First-principles data

At the HSE06 hybrid DFT level, Mn2CoS4 (space group C2/m, monoclinic) shows a theoretical band gap in one spin channel of 2.24 eV.
According to HSE06 hybrid DFT, AuMnS2 (space group R-3m, rhombohedral) has a theoretical band gap in one spin channel of 2.38 eV.